- orthorhombic Sc3Ir4Ga (Pmmm): r2SCAN meta-GGA unscreened plasma energy of the conduction electrons 2.00 eV, smallest principal value of unscreened ħω_p 1.44 eV, energy of the lowest plasmon mode 13.16 eV, plasmonic figure of merit −ε′/ε″ at 633 nm 0.16, solar absorptivity of the opaque material 42 %, daylight transmittance of a 10 nm film 31 %
- HfTiRh (I4mm): r2SCAN meta-GGA unscreened plasma energy of the conduction electrons 3.96 eV, smallest principal value of unscreened ħω_p 3.41 eV, energy of the lowest plasmon mode 9.68 eV, solar absorptivity of the opaque material 41 %, daylight transmittance of a 10 nm film 15 %, energy width ΔE of the hyperbolic window 0.00 eV
- rhombohedral CuPt4S8 (R-3m): r2SCAN meta-GGA unscreened plasma energy of the conduction electrons 2.65 eV, smallest principal value of unscreened ħω_p 1.91 eV, energy of the lowest plasmon mode 21.06 eV, solar absorptivity of the opaque material 60 %, daylight transmittance of a 10 nm film 33 %, energy width ΔE of the hyperbolic window 0.00 eV
- orthorhombic Mn2Rh (Cmcm): r2SCAN meta-GGA unscreened plasma energy of the conduction electrons 3.61 eV, smallest principal value of unscreened ħω_p 2.22 eV, energy of the lowest plasmon mode 10.57 eV, solar absorptivity of the opaque material 41 %, daylight transmittance of a 10 nm film 15 %, energy width ΔE of the hyperbolic window 0.00 eV
- orthorhombic Ni5RuZn6 (Cmmm): r2SCAN meta-GGA unscreened plasma energy of the conduction electrons 4.48 eV, smallest principal value of unscreened ħω_p 4.23 eV, energy of the lowest plasmon mode 14.25 eV, plasmonic figure of merit −ε′/ε″ at 633 nm 0.29, solar absorptivity of the opaque material 40 %, daylight transmittance of a 10 nm film 27 %
- monoclinic Nb2PdSe2S4 (C2/m): r2SCAN+rVV10 unscreened plasma energy of the conduction electrons 2.14 eV, smallest principal value of unscreened ħω_p 0.44 eV, energy of the lowest plasmon mode 21.19 eV, solar absorptivity of the opaque material 63 %, daylight transmittance of a 10 nm film 41 %, energy width ΔE of the hyperbolic window 0.17 eV
- tetragonal ZrPd5Al4 (P4/mmm): r2SCAN meta-GGA unscreened plasma energy of the conduction electrons 6.59 eV, smallest principal value of unscreened ħω_p 4.90 eV, energy of the lowest plasmon mode 17.36 eV, plasmonic figure of merit −ε′/ε″ at 633 nm 1.0, solar absorptivity of the opaque material 31 %, daylight transmittance of a 10 nm film 52 %
- orthorhombic ordered YIn0.5Ga1.5 (Fmmm): r2SCAN meta-GGA unscreened plasma energy of the conduction electrons 4.45 eV, smallest principal value of unscreened ħω_p 3.85 eV, energy of the lowest plasmon mode 13.47 eV, solar absorptivity of the opaque material 50 %, daylight transmittance of a 10 nm film 26 %, energy width ΔE of the hyperbolic window 0.00 eV
- cubic Zr3Pd (Pm-3n): r2SCAN meta-GGA unscreened plasma energy of the conduction electrons 4.02 eV, energy of the lowest plasmon mode 12.73 eV, plasmonic figure of merit −ε′/ε″ at 633 nm 0.39, solar absorptivity of the opaque material 32 %, daylight transmittance of a 10 nm film 19 %, interband ε_2 averaged over 800–2500 nm 53
- orthorhombic LaPdAl2 (Cmcm): r2SCAN meta-GGA unscreened plasma energy of the conduction electrons 3.98 eV, smallest principal value of unscreened ħω_p 2.85 eV, energy of the lowest plasmon mode 12.56 eV, plasmonic figure of merit −ε′/ε″ at 633 nm 0.38, solar absorptivity of the opaque material 40 %, daylight transmittance of a 10 nm film 33 %
- tetragonal ordered YCu2Ge0.5Si1.5 (P-4m2): r2SCAN meta-GGA unscreened plasma energy of the conduction electrons 4.96 eV, smallest principal value of unscreened ħω_p 4.54 eV, energy of the lowest plasmon mode 15.96 eV, solar absorptivity of the opaque material 42 %, daylight transmittance of a 10 nm film 23 %, energy width ΔE of the hyperbolic window 0.00 eV
- TiNbPd4 (Pmmm): r2SCAN meta-GGA unscreened plasma energy of the conduction electrons 4.74 eV, smallest principal value of unscreened ħω_p 3.26 eV, energy of the lowest plasmon mode 10.27 eV, solar absorptivity of the opaque material 43 %, daylight transmittance of a 10 nm film 21 %, energy width ΔE of the hyperbolic window 0.00 eV
- Ag5Al (P-62m): r2SCAN meta-GGA unscreened plasma energy of the conduction electrons 7.63 eV, smallest principal value of unscreened ħω_p 7.13 eV, plasmonic figure of merit −ε′/ε″ at 633 nm 2.9, solar absorptivity of the opaque material 18 %, daylight transmittance of a 10 nm film 36 %, energy width ΔE of the hyperbolic window 0.00 eV
- tetragonal VPdPt2 (P4/mmm): r2SCAN meta-GGA unscreened plasma energy of the conduction electrons 4.40 eV, energy of the lowest plasmon mode 22.01 eV, solar absorptivity of the opaque material 35 %, daylight transmittance of a 10 nm film 8 %, energy width ΔE of the hyperbolic window 0.00 eV, interband ε_2 averaged over 800–2500 nm 41
- AgPdSnSe4 (Imma): r2SCAN meta-GGA unscreened plasma energy of the conduction electrons 2.58 eV, smallest principal value of unscreened ħω_p 2.29 eV, energy of the lowest plasmon mode 16.77 eV, solar absorptivity of the opaque material 61 %, daylight transmittance of a 10 nm film 45 %, energy width ΔE of the hyperbolic window 0.00 eV
- orthorhombic Mg2Ga6Al (Amm2): r2SCAN meta-GGA unscreened plasma energy of the conduction electrons 7.09 eV, smallest principal value of unscreened ħω_p 6.59 eV, energy of the lowest plasmon mode 13.61 eV, plasmonic figure of merit −ε′/ε″ at 633 nm 1.9, solar absorptivity of the opaque material 12 %, daylight transmittance of a 10 nm film 9 %